DFT results

Crystal, Symmetry, Method, Refractive index at long wavelengths, Electronic permittivity, Refractive index at 589 nm, Birefringence at long wavelengths, Birefringence at 589 nm, Abbe number
MgInPuCl6 (magnesium indium plutonium chloride), P-31c, r2SCAN+rVV10 shifted to the HSE06 gap, 1.75, 3.07, 1.78, 0.024, 0.025, 33